Cs3NdHo2Se6 in C2/m
functional: r2SCAN+rVV10
mean electron mass: 0.47 m_e

L12 MnPd₃ in Pm3̄m
functional: HSE
lowest optical phonon at the zone centre (negative if imaginary): 139.6 cm⁻¹

orthorhombic Y₃O₄Br in Cmcm, T/K = 600
functional: r²SCAN
frequency below which heat is carried (50%): 93 cm-1
frequency below which heat is carried (90%): 311 cm-1

orthorhombic Tl₂CeF₆ in Immm
functional: r²SCAN
hole mass (along b): 1.9 m_e
hole mass (along a): 2.1 m_e

HfZn2Ga in P4/mmm
functional: r²SCAN
plasma frequency: 5.38 eV
rms Fermi velocity: 8.22 ×10⁵ m/s
resistivity times mean free path: 14.9 ×10⁻¹⁶ Ω m²
lowest plasma frequency: 4.97 eV
highest plasma frequency: 5.58 eV
resistivity times mean free path along best axis: 13.9 ×10⁻¹⁶ Ω m²

orthorhombic V₂W₃Cr in Cmmm
functional: r²SCAN
plasma frequency: 6.38 eV
rms Fermi velocity: 6.91 ×10⁵ m/s
resistivity times mean free path: 8.98 ×10⁻¹⁶ Ω m²
lowest plasma frequency: 5.97 eV
highest plasma frequency: 6.73 eV
resistivity times mean free path along best axis: 8.13 ×10⁻¹⁶ Ω m²

hexagonal KZnAs in P6̄m2
functional: r2SCAN+rVV10 shifted to the HSE06 gap
refractive index at long wavelengths: 2.80
electronic permittivity: 7.85
refractive index at 589 nm: 3.07
birefringence at long wavelengths: 0.918
birefringence at 589 nm: 1.129
onset of direct absorption at 1 per μm: 1.26 eV

(101)-oriented orthorhombic Sr₄Ti₄O₁₁ surface in Amm2
functional: r²SCAN
surface energy: 1.1 J/m2

hexagonal IrGe in P6₃/mmc
functional: r²SCAN
density of states within about 0.2 eV of the Fermi level: 0.343 states/eV per atom
mean Fermi velocity: 8.781 10⁵ m/s
energy relative to the Pnma structure: 57.42 meV/atom

Ni5PdCu6 in Immm
functional: r²SCAN
energy of formation: 0.1 eV/atom

cubic HoNiSb in F4̄3m, 121Sb Mössbauer spectrum
functional: r²SCAN
isomer shift against InSb (Sb): 2.23 mm/s
quadrupole coupling (Sb): 0.00 mm/s

film of CaMg₂Bi₂(0001) on rhombohedral Al₂O₃(0001)
functional: r2SCAN+rVV10
work of separation: 2.15 J/m²
shortest distance across: 2.22 Å
interface dipole: 1.02 eV

hexagonal Sr₃GaN₃ in P6₃/m, Ga antisite on the Sr site (Ga_Sr), in the growth limit that most favours this defect
functional: r2SCAN with HSE06 band edges
remark: further charges may be stable
formation energy with Fermi level in mid gap: 1.64 eV

trigonal Zr₂NbC₂N in P3̄m1
functional: GGA-PBEsol
lowest optical phonon at the zone centre (negative if imaginary): 144.8 cm⁻¹
resistivity from phonons at 300 K (in the basal plane): 17.67 μΩ cm
resistivity from phonons at 300 K (along c): 29.18 μΩ cm
electron-phonon coupling constant λ: 0.499
electrons' mean free path at 300 K: 6.903 nm

Cs2ZnF5 in P4/mmm, -1% biaxial strain in the (001) plane
functional: MACE-MPA-0 (machine-learned potential)
remark: without LO-TO splitting
top optical phonon: 450 cm-1

Ca2CuCoN2 in Pmmm
functional: HSE
calculated band gap: 1.3 eV

orthorhombic CuRhSiS₄ in Imma, T/K = 300
functional: r²SCAN
median free path (heat carriers): 150 nm
median speed (heat carriers): 3.5 km/s
median lifetime (heat carriers): 39 ps

Sr2RhPd3In4 in P-4m2
functional: r²SCAN
mean Bader charge (Sr): 1.43 e
mean Bader charge (Rh): -0.85 e
mean Bader charge (Pd): -0.97 e
mean Bader charge (In): 0.22 e

hexagonal Ni₇B₃ in P6₃mc, wavelength: 633, thickness: 10
functional: r2SCAN, for the best-conducting or the mean polarisation
remark: above a zero of ε1 at 2.80 eV that is too damped to count
energy of the lowest plasmon for the best-conducting or the mean polarisation: 15.57 eV

CuNiSe2 in P-1
functional: r²SCAN
mean Bader charge (Cu): 0.42 e
mean Bader charge (Ni): 0.51 e
mean Bader charge (Se): -0.46 e

FeSO4·2H2O in Pccn
functional: HSE
sizes of the largest moments within atomic spheres (Fe): 3.49 μB

Li3LaAs2 in P-3m1
functional: HSE
calculated band gap: 0.9 eV

orthorhombic GaVO₃ in Cmcm, T/K = 300
functional: r2SCAN+U
lattice thermal conductivity: 20 W/(m K)
isotopically pure lattice thermal conductivity: 20 W/(m K)
lattice thermal conductivity in 100 nm grains: 13 W/(m K)
lattice thermal diffusivity: 6.7 mm²/s
isochoric heat capacity: 2.99 MJ/(m³ K)
heat capacity weighted anharmonic linewidth percent of frequency: 1.2

calcium vanadate fluorapatite (Ca₅V₃O₁₂F)
functional: r²SCAN
nearest neighbours (V–O): 1.70 Å
nearest neighbours (Ca–O): 2.33 Å
nearest neighbours (Ca–F): 2.34 Å

C20H30Br2Th in Fmm2
functional: r2SCAN+rVV10
distance to the next valence band: 0.09 eV

tetragonal La₂InGa₂ in P4/mbm
functional: r²SCAN
electrons per atom (filled shells, In 5p): 2.0
band centre from the Fermi level (filled shells, In 5p): -1.92 eV
electrons per atom (filled shells, Ga 4s): 1.1
band centre from the Fermi level (filled shells, Ga 4s): -5.94 eV
electrons per atom (filled shells, Ga 4p): 2.1
band centre from the Fermi level (filled shells, Ga 4p): -1.79 eV

K2Cd(N3)4 in C2/m, electrons
functional: HSE06 + spin-orbit coupling
Seebeck coefficient at 600 K (doping 1e+18 per cm³): -742 μV/K
Seebeck coefficient at 600 K (doping 1e+19 per cm³): -544 μV/K
Seebeck coefficient at 600 K (doping 1e+20 per cm³): -345 μV/K
Seebeck coefficient at 600 K (doping 1e+21 per cm³): -139 μV/K

Rb2AsOF5 in I4mm, -0.5% biaxial strain in the (110) plane
functional: LDA
calculated band gap: 3.4 eV

amorphous Zr50Bi40Ti10 oxide
functional: r2SCAN+rVV10
remark: a learned potential made the glass; this method failed its lab check; its conductivities tend to be low
Allen-Feldman thermal conductivity (600 K): 0.871 W/(m K)

tetragonal CaIrAlSi₂ in I4̄m2
functional: r²SCAN
bulk modulus: 124 GPa

monoclinic Ba₂P₂Se₆ (barium hexaselenodiphosphate(IV)) in P2₁/c, Br at the Se position (Br_Se), 4e Wyckoff site, (x, y, z) = (0.33, 0.52, 0.26)
functional: DD-RSH-CAM
remark: further charges may be stable
transition level above valence band (+1/-1): 1.84 eV
transition level below conduction band (+1/-1): 1.78 eV

BaO2 in Pnma
functional: r²SCAN
field gradient Vzz (Ba): -2.51 ×10²¹ V/m²
field gradient's asymmetry (Ba): 0.97
quadrupole coupling size (Ba): 14.3 MHz
highest NQR line (Ba): 8.21 MHz